Calculated properties

At the r2SCAN+rVV10 with HSE06 band edges level, Br$_{S}$ in Tl$_{3}$SbS$_{3}$ (R3m) (remark: further charges may be stable) shows a number of unpaired electrons in the +1 charge state of 0.00 and a number of unpaired electrons in the 0 charge state of 1.